Calculated properties

crystal	symmetry	system	method	remark	result
ZnGaAlTe4	I-4, #82	-	r2SCAN+rVV10	-	energy separation ΔE to the next valence band 0.00 eV
HgZn2S3	Fdd2, #43	mercury vacancy	r2SCAN with HSE06 band edges	-	zero-phonon line for electron capture in charge state -1 1.29 eV; Franck-Condon shift d_FC for capture of an electron by a center of charge -1 0.36 eV; average phonon energy for electron capture in charge state -1 24 meV; Huang–Rhys factor (lower bound) for electron capture in the -1 charge state 14.8; classical energy barrier to non-radiative electron capture by the defect in charge state -1 0.60 eV; emission peak energy for radiative electron capture in charge state -1 0.93 eV
CaIr3Si7	R-3c, #167	-	r2SCAN	-	E_f -0.67 eV/atom
Sc2NiIn2Sn4	Cmmm, #65	-	r2SCAN	-	Sc 3d PDOS per atom integrated over occupied states 1.9; E_F-referenced center of mass of the occupied Sc 3d partial DOS -1.56 eV; Ni 3d PDOS per atom integrated over occupied states 8.9; E_F-referenced center of mass of the occupied Ni 3d partial DOS -1.90 eV; In 5s PDOS per atom integrated over occupied states 1.2; E_F-referenced center of mass of the occupied In 5s partial DOS -5.68 eV
K2NiF4-type Pr2NiO4	-	-	r2SCAN+U shifted to the HSE06 gap	-	refractive index extrapolated to infinite wavelength 2.15; high-frequency relative permittivity 4.64; RI at 589 nm 2.21; Δn (long-wavelength limit) 0.094; Δn at 589 nm 0.098; optical absorption edge at 1 μm⁻¹ (direct transitions only) 4.22 eV
Bi3AsO7	P-1, #2	-	r2SCAN+SOC	-	SOC-induced valence-band spin splitting 0.00 meV; linear-in-k valence-band spin-splitting parameter 0.00 eV Å; CB spin splitting 0.00 meV; linear spin-splitting coefficient of the conduction band 0.00 eV Å
hexagonal La2O3	P-3m1, #164	-	r2SCAN shifted to the HSE06 gap	-	optical absorption edge at 1 μm⁻¹ (direct transitions only) 5.63 eV; computed absorption onset relative to the band gap 0.34 eV; optical absorption edge at 10 μm⁻¹ (direct transitions only) 5.76 eV; coefficient of direct absorption for 589 nm light 0.00 per μm; η_max of an ideal 0.5 μm thick solar cell (direct transitions only) 0.0 %
BaNiIrCu	R3m, #160	-	r2SCAN	-	Cu 3d PDOS per atom integrated over occupied states 9.7; E_F-referenced center of mass of the occupied Cu 3d partial DOS -3.16 eV
SrZnPoO5	C2/c, #15	-	r2SCAN	-	d_NN(Zn–O) 1.93 Å; d_NN(Po–O) 2.03 Å; d_NN(Sr–O) 2.49 Å
Cs2Ag2PaTe4	C2/m, #12	300 K	r2SCAN+rVV10	-	frequency ω at which the normalized cumulative κ_L reaches 50% 22 1/cm; frequency ω at which the normalized cumulative κ_L reaches 90% 62 1/cm
Au7P10I	P-31m, #162	conduction electrons	r2SCAN+SOC	The undoped crystal's own electrons and holes change the coefficient by 10 μV/K or more up to 10¹⁸ per cm³ at 600 K and up to 10¹⁹ at 900 K, and the second set's often at heavier doping and lower temperature too. Those values hang on the gap, and on giving electrons and holes the same relaxation time. r2SCAN usually makes a gap too narrow. HSE06 gives these bands a gap of 0.83 eV	maximum power factor per unit relaxation time (PF/τ) at 300 K 5.9 ×10¹⁰ W/(m K² s); maximum power factor per unit relaxation time (PF/τ) at 600 K 19 ×10¹⁰ W/(m K² s); maximum power factor per unit relaxation time (PF/τ) at 900 K 31 ×10¹⁰ W/(m K² s)
Ta3Sb	P4/mmm, #123	-	r2SCAN	-	volume-normalised absorption cross-section of a small spherical particle in water over 400–700 nm 11 μm²/μm³; volume-normalised absorption cross-section of a small spherical particle in water over 700–1350 nm 4.2 μm²/μm³
Na3La2CeTe6	C2/m, #12	-	r2SCAN+rVV10	-	magnetic moment per atom 0.00 μB per atom
Zr2NiSb	P21/m, #11	-	r2SCAN	-	average Bader volume of Zr 15.8 Å^3; average Bader volume of Ni 19.6 Å^3; average Bader volume of Sb 28.0 Å^3
Ba2Zn3Al	Cm, #8	-	PBEsol	-	lowest optical phonon frequency at Γ (imaginary shown as negative) 53.66 1/cm; λ_ep 0.787; electron mean free path at 300 K 2.611 nm
NbMo3	Immm, #71	-	r2SCAN+SOC	-	volume per atom 16.2 Å³ per atom